CeZr2O6 (space group Pca2_1, #29) | r2SCAN | algebraically smallest principal piezoelectric strain constant under a polar-axis field: 0.7 pC/N | highest piezoelectric coupling k² for thickness-shear vibration: 3.8 % | maximum effective transverse piezoelectric coefficient e31,f: 2.41 C/m2 | (e31,f²/ε)_max: 19.2 GPa